r2SCAN+rVV10 gives Pm-3n V3Ge(110) on Cmc21 Si2N2O(110) (remark: this method failed a lab check: work of separation) a work of separation W_sep of 3.13 J m-2.
r2SCAN+rVV10 with HSE06 band edges predicts that Er on Zn's site in Mg3ZnSe4 (P-43m) (remark: 4f levels left out) has a (+/0) defect level above the top of the valence band of 3.20 eV and a (+/0) defect level below the bottom of the conduction band of 0.05 eV.